## HfVSi in P4/nmm
DFT (r2SCAN) results
total magnetic moment per formula unit: 0.00 μB

## Mn2SnO4 in Fd-3m
r2SCAN+U results
total magnetic moment per formula unit: 0.00 μB

## Rb3CrO4 in I-42m
hybrid DFT (HSE06) results
total magnetic moment per formula unit: 1.00 μB

## CrFe2GaC in P4/mmm
DFT (r2SCAN) results
total magnetic moment per formula unit: 0.58 μB

## PtSi2B2P4 in P1
DFT (PBE) results
total magnetic moment per formula unit: 0.00 μB

## VW3Se7Te in P3m1
SCAN results
remark: another spin order may be lower
total magnetic moment per formula unit: 0.99 μB

## Co-åkermanite (Ca2CoSi2O7)
r2SCAN+U results
total magnetic moment per formula unit: 0.00 μB

## bismuth ferrite (BiFeO3) in No. 161
AM05 results
remark: not the ground state
total magnetic moment per formula unit: 3.31 μB